SrScRuO$_6$ in P312 | DFT-r2SCAN | Curie temperature: 213 K | mean field temperature: 323 K | Curie Weiss temperature: 323 K | magnon bandwidth: 282 meV
beta-NiZn in Pm$\bar{3}$m | DFT-r2SCAN | Curie temperature: 65 K | mean field temperature: 74 K | Curie Weiss temperature: 74 K | magnon bandwidth: 300 meV
Ni$_4$AuIn in F$\bar{4}$3m | DFT-r2SCAN | Curie temperature: 141 K | mean field temperature: 216 K | Curie Weiss temperature: 216 K | magnon bandwidth: 483 meV
V$_2$MnGe in Ama2 | DFT-r2SCAN | Curie temperature: 642 K | mean field temperature: 1190 K | Curie Weiss temperature: -1300 K | magnon bandwidth: 940 meV
V2MnNiIr2Al2 in P-4m2 | DFT-r2SCAN | Curie temperature: 567 K | mean field temperature: 984 K | Curie Weiss temperature: -1490 K | magnon bandwidth: 388 meV
Rb3AlF7 in P4/mbm | DFT-r2SCAN | Curie temperature: 52 K | mean field temperature: 119 K | Curie Weiss temperature: 101 K | magnon bandwidth: 498 meV
LaMnO$_3$ (lanthanum manganese oxide) in C2/c | DFT-r2SCAN | Curie temperature: 535 K | mean field temperature: 731 K | Curie Weiss temperature: 731 K; vs measured: LaMnO3 (Pnma): Curie-Weiss temperature 40 K; LaMnO3 (rhombohedral, R-3c): Curie temperature 258 K
Ba$_2$ZnPtO$_6$ in Fm$\bar{3}$m | DFT-r2SCAN | Curie temperature: 230 K | mean field temperature: 296 K | Curie Weiss temperature: 296 K | magnon bandwidth: 110 meV
Ac2MgCrO6 in P21/c | r2SCAN+U | Curie temperature: 13 K | mean field temperature: 22 K | Curie Weiss temperature: 22 K | magnon bandwidth: 18 meV | spin wave stiffness: 16 meV Å² | exchange stiffness: 0.11 pJ/m
TiVCrMn in P4mm | DFT-r2SCAN | Curie temperature: 1720 K | mean field temperature: 2620 K | Curie Weiss temperature: -3180 K | magnon bandwidth: 951 meV
Ba3ScTi2O9 in P-3m1 | DFT-r2SCAN | Curie temperature: 116 K | mean field temperature: 170 K | Curie Weiss temperature: 170 K | magnon bandwidth: 440 meV
Ta$_2$Ni$_3$Ge in P6$_3$/mmc | DFT-r2SCAN | Curie temperature: 480 K | mean field temperature: 611 K | Curie Weiss temperature: 607 K | magnon bandwidth: 753 meV
Sr$_2$GaMoO$_6$ in P2$_1$/c | r2SCAN+U | Curie temperature: 27 K | mean field temperature: 35 K | Curie Weiss temperature: 35 K | magnon bandwidth: 36 meV | spin wave stiffness: 88 meV Å² | exchange stiffness: 0.29 pJ/m